Compound  Symmetry  Functional  Volume [Å³ per atom]
MgCuGe  P4/nmm, No. 129  r2SCAN  16.4
tungsten(IV) chloride (WCl₄)  C2/m, No. 12  r2SCAN+U+rVV10  24.6